crystal	space group	functional	average QTAIM charge of Al [e]	average QTAIM charge of S [e]	average QTAIM charge of Cl [e]
Al1 Cl7 S1	Pc, no. 7	r2SCAN+rVV10	2.46	0.95	-0.49